Compound  Space group  System  Method  Energy of formation [eV/atom]
Si3B4  Cmcm, #63  -  DFT-r2SCAN  0.23
W4PCl11  P1, #1  -  r2SCAN+U+rVV10  -0.90
PbMnZrO5  P42/nmc  -  r2SCAN+U+rVV10  -2.46
Ba7Au4Zn  Cm, #8  -  DFT-r2SCAN  -0.53
HgMoTe2  P-6m2, #187  -  r2SCAN+rVV10  -0.20
CsAgSnCl6  P312  -  PET-MAD-S 1.6 (machine-learned potential)  -1.33
KCuIn2Se4  I-42m, #121  -  DFT-r2SCAN  -0.69
KNaReH9  Pnma, #62  -  DFT-r2SCAN  -0.32
C12H28O4P2S4  P-1, #2  -  r2SCAN+rVV10  -0.37
Dy2CuGe4O12  P-1, #2  -  DFT-r2SCAN  -2.29
Rb6Au2OF  R-3m  -  r2SCAN+rVV10  -1.01
Ca5Ag2Au  I4/mcm, #140  -  DFT-r2SCAN  -0.40
LaNpSn6  P4/mmm, #123  -  DFT-r2SCAN  -0.47
NaNbO2  R-3m, #166  -  DFT-PBEsol  -2.12
V5Os  Cmmm, #65  -  DFT-HSE06  -0.35
KAg2AsO4  I-42m, #121  -  DFT-r2SCAN  -1.15
Ca2MgBi2  P21/c, #14  -  r2SCAN+rVV10  -0.87
Co3PtAl4  P4/mmm, #123  -  DFT-r2SCAN  -0.66
SrLaGa4  Immm  -  DFT-r2SCAN  -0.70
GaVO4  P-1  -  DFT-r2SCAN  -2.34
MgAl2TiO6  R3, #146  -  DFT-r2SCAN  -3.23
KSc2Br6  P-31m, #162  -  DFT-PBEsol  -1.84
Pb3CGe2  I-4m2, #119  -  DFT (LDA)  0.81
Ni4Ga3Al  R3  no spin  DFT-r2SCAN  -0.46